Simulation summary

r2SCAN gives Ca5V3O12(O2) [P63/m] (remark: In frozen waves, with the same functional and other k-points, the mode nearest to the one at 48 cm⁻¹ lies at 76, so that frequency is doubtful; In frozen waves, with the same functional and other k-points, the mode nearest to the one at 318 cm⁻¹ lies at 299, so that frequency is doubtful) a per cent change in a-axis length for a unit-cell volume change of 1 per cent of 0.53 and a percent c-axis strain at 1% volumetric strain of -0.06. r2SCAN predicts that Al6Ge5 [R-3c] has a per cent change in a-axis length for a unit-cell volume change of 1 per cent of 0.35 and a percent c-axis strain at 1% volumetric strain of 0.29. r²SCAN+rVV10 gives Bi₁₀Te₃ [R3̄m, No. 166] a per cent change in a-axis length for a unit-cell volume change of 1 per cent of 0.15 and a percent c-axis strain at 1% volumetric strain of 0.70. r2SCAN predicts that CuS₂ (copper disulphide) [Pnnm, No. 58] has a per cent change in a-axis length for a unit-cell volume change of 1 per cent of 0.23, a per cent change in b-axis length for a unit-cell volume change of 1 per cent of 0.36 and a percent c-axis strain at 1% volumetric strain of 0.42. r2SCAN gives FeCoAl₁₂ [Amm2, No. 38] a per cent change in a-axis length for a unit-cell volume change of 1 per cent of 0.39, a per cent change in b-axis length for a unit-cell volume change of 1 per cent of 0.29 and a percent c-axis strain at 1% volumetric strain of 0.32. r2SCAN predicts that BaCu(SeO₃)₂ [C2/c, No. 15] has a per cent change in a-axis length for a unit-cell volume change of 1 per cent of 0.68, a per cent change in b-axis length for a unit-cell volume change of 1 per cent of 0.22 and a percent c-axis strain at 1% volumetric strain of 0.09.